| Crystal | Symmetry | System | Functional | Remark | Result |
|---|---|---|---|---|---|
| AgTiNbO$_{5}$ | C2/m, no. 12 | - | DFT (r2SCAN) | - | calculated electronic band gap 2.16 eV |
| Fe6Co2N | I4/mmm | - | DFT (r2SCAN) | - | average Bader charge of Fe 0.31 e; average Bader charge of Co -0.20 e; average Bader charge of N -1.49 e |
| CaMn8S16 | P-3m1 | - | r²SCAN+rVV10 | - | electric field gradient V$_{zz}$ at Ca -2.49 ×10²¹ V/m²; η of the EFG at Ca 0.00; Ca quadrupolar coupling constant C$_{Q}$ (absolute value) 2.45 MHz; highest Ca NQR frequency 0.525 MHz |
| Cu$_{2}$HgSiTe$_{2}$S$_{2}$ | C2, no. 5 | - | HSE06 with spin–orbit coupling | - | undoped thermopower at 600 K with ∇T along the direction of best electrical conduction -117 μV/K; undoped thermopower at 900 K with ∇T along the direction of best electrical conduction -205 μV/K; 600 K undoped thermopower along the axis of second-highest σ -460 μV/K; 900 K undoped thermopower along the axis of second-highest σ -326 μV/K; intrinsic thermopower along the third most conductive direction at 600 K -658 μV/K; intrinsic thermopower along the third most conductive direction at 900 K -362 μV/K |
| CsCaP3O9 | Pnma | at 300 K | DFT (r2SCAN) | - | frequency ω at which the normalized cumulative κ$_{L}$ of 100 nm grains reaches 50% 39 cm⁻¹ |
| rhombohedral Cr$_{2}$Se$_{3}$ | - | - | DFT (r2SCAN) | - | Cr-projected mean phonon frequency 212 cm⁻¹; Se-projected mean phonon frequency 154 cm⁻¹ |
| Zr$_{5}$Ti$_{7}$O$_{24}$ | Pc, no. 7 | missing Ti atom (v$_{\mathrm{Ti}}$), Wyckoff 2a (0.35, 0.08, 0.75), at the chemical potential limit that most favors the defect | r²SCAN with HSE06 band edges | - | formation energy in the +4 charge state with the Fermi level at the valence band maximum 1.42 eV; formation energy in the +3 charge state with the Fermi level at the valence band maximum 2.00 eV; formation energy in the +1 charge state with the Fermi level at the valence band maximum 4.38 eV; formation energy in the 0 charge state with the Fermi level at the valence band maximum 5.91 eV; formation energy in the -1 charge state with the Fermi level at the valence band maximum 7.99 eV; formation energy in the -2 charge state with the Fermi level at the valence band maximum 10.01 eV |
| LiNbRuPb | F$\bar{4}$3m, no. 216 | - | DFT (LDA) | - | cell volume per atom 15.6 Å^3/atom |
| Li$_{2}$CaMnI$_{6}$ | R3, no. 146 | - | r²SCAN+U+rVV10 | - | E$_{hull}$ 36 meV per atom; theoretical density 4.40 g/cm3; formation energy per atom including spin-orbit coupling -1.303 eV atom⁻¹ |
| CaY$_{2}$Sb$_{2}$ | P4/mbm, no. 127 | - | r²SCAN+rVV10 | - | ΔE$_{f}$ -1.13 eV atom⁻¹ |
| U2H2BrCl3 | P3m1 | - | r²SCAN+rVV10 | - | E$_{hull}$ 15 meV per atom; cohesive energy (E$_{coh}$) 4.38 eV atom⁻¹; theoretical density 6.26 g/cm3; formation energy per atom including spin-orbit coupling -1.587 eV atom⁻¹ |
| NiCu2Al | P4/mmm | - | EAM (force field) | - | bulk elastic modulus 76 GPa |
| MnTe | I-4m2 | - | LDA+U | - | total magnetic moment per atom 0.00 μB per atom |
| MgZnTi$_{2}$O$_{6}$ | R3, no. 146 | T = 600 K | DFT (r2SCAN) | - | lattice thermal conductivity along the a axis within a single 100 nm grain 3.0 W/m·K; κ$_{L}$ along b in a single 100 nm grain 3.0 W/m·K; phonon thermal conductivity in the c direction inside one 100 nm grain 2.5 W/m·K |
| monoclinic K$_{2}$SnBr$_{6}$ | - | - | r²SCAN+rVV10 | - | CBM effective mass 0.66 m_0 |
| Sm$_{2}$Zn(SO$_{4}$)$_{2}$(TeO$_{3}$)$_{2}$ | P$\bar{1}$, no. 2 | T = 300 K | DFT (r2SCAN) | - | 100 × F$_{cubic}$/F$_{harmonic}$ at classical thermal displacements 13 |
| MoSe$_{2}$ monolayer/Al(100) | - | - | r²SCAN+rVV10 | - | work per unit area to rigidly separate the interface 0.427 J m⁻²; vertical separation d$_{z}$ at the interface 3.11 Å; work function Φ of the contact 4.39 eV; change in E$_{vac}$ after adding the 2D layer 0.113 eV |
| HfVSe$_{2}$Te$_{2}$ | P2/m, no. 10 | - | r²SCAN+D3(BJ) | - | average distance from the V site to its 6 nearest neighbors 2.687 Å |
| PtCu$_{2}$Zn | I$\bar{4}$m2, no. 119 | - | DFT (r2SCAN) | - | average Bader charge of Pt -0.86 e; average Bader charge of Cu 0.18 e; average Bader charge of Zn 0.50 e |
| Rb$_{3}$PbGe$_{2}$Cl$_{9}$ | P$\bar{3}$m1, no. 164 | - | r²SCAN+rVV10 | - | ⟨V$_{Bader}$⟩(Rb) 31.7 Å^3; ⟨V$_{Bader}$⟩(Pb) 22.6 Å^3; ⟨V$_{Bader}$⟩(Ge) 15.2 Å^3; ⟨V$_{Bader}$⟩(Cl) 33.8 Å^3 |
| LiMoO$_{2}$ | P$\bar{1}$, no. 2 | temperature: 300 | Boltzmann equation in r²SCAN | - | isotropic average of the lattice thermal conductivity tensor at 300 K (Boltzmann transport, r2SCAN meta-GGA) 5.38 W/m·K; lattice thermal conductivity along the least conductive direction at 300 K (BTE, r2SCAN) 3.06 W/m·K; ratio of κ$_{L}$ in the most conductive direction to that in the least conductive at 300 K (Boltzmann transport, r²SCAN) 2.31; mean ratio of phonon line width to phonon frequency at 300 K (DFT-BTE, r2SCAN) 4.57 %; off-diagonal share of the lattice thermal conductivity at 300 K from r2SCAN Boltzmann transport 11.21 % |
| VWCN | P3m1 | +1.6% uniaxial strain along [11-20], other dimensions held | DFT (r2SCAN) | - | avg. NN distance r$_{NN}$ 2.131 Å; shortest N–X distance (X in the first shell) 2.138 Å; maximum first-shell N–neighbour separation r$_{max}$ 2.166 Å |
| V4Cr2C3S3 | C2/c | - | DFT (r2SCAN) | - | V 3d orbital occupancy per atom 3.8; DOS-weighted average of E − E$_{F}$ over occupied V 3d states -2.80 eV; Cr 3d orbital occupancy per atom 4.9; DOS-weighted average of E − E$_{F}$ over occupied Cr 3d states -2.95 eV; C 2p orbital occupancy per atom 3.4; DOS-weighted average of E − E$_{F}$ over occupied C 2p states -4.22 eV |
| GdCu$_{2}$O$_{4}$ (10$\bar{1}$) | C2/c, no. 15 | - | DFT (r2SCAN) | - | γ$_{surf}$ 1.60 J m⁻² |
| AcCuOTe | P4/nmm, no. 129 | under biaxial strain of +2% in the (001) plane | DFT (PBEsol) | without LO-TO splitting | highest optical phonon frequency at Γ 381 cm⁻¹ |
| CaB$_{2}$S$_{4}$ | P2$_{1}$/c, no. 14 | - | DFT (r2SCAN) | - | electron density-of-states effective mass 1.7 m_0; N$_{C}$ (300 K) 5.8e+19 cm^-3; energy separation between the two lowest conduction bands 0.01 eV; hole effective mass m$_{h}$* 2.0 m_0; hole density-of-states effective mass 4.7 m_0; N$_{v}$ at 300 K 2.5e+20 cm^-3 |
| Na$_{2}$Np$_{2}$VS$_{6}$ | C2/m, no. 12 | - | DFT (r2SCAN) | - | CBM effective mass 10.00 m_0 |
| RbTaH2Cl8 | P-1 | - | r²SCAN+rVV10 | - | Rb 4p orbital occupancy per atom 6.0; occupied Rb 4p band center relative to the valence band maximum -8.59 eV; Ta 5d orbital occupancy per atom 3.2; H 1s orbital occupancy per atom 0.4; occupied H 1s band center relative to the valence band maximum -4.91 eV; Cl 3p orbital occupancy per atom 5.4 |
| Mn$_{2}$GeSe$_{4}$ | I$\bar{4}$2m, no. 121 | - | HSE12s | - | CBM effective mass 0.57 m_0 |
| LuSBr | Pmmn, no. 59 | T = 300 K | r²SCAN+rVV10 | - | median phonon MFP for thermal transport 27 nm; median v$_{g}$ (heat carriers) 1.8 km s⁻¹; median lifetime of heat-carrying phonons 16 ps |
| Fd-3m LuIr2(111) on Pnnm RuAs2(010) | - | - | r²SCAN+rVV10 with HSE06 band edges | this method failed a lab check: a barrier's change between two metals on one substrate | electron Schottky barrier 0.07 eV; hole Schottky barrier 0.93 eV |
| Rb2LiAs | Cmcm | - | OFR2 | doubtful: it includes the strain energy of another functional's geometry | ΔE$_{f}$ -0.49 eV atom⁻¹ |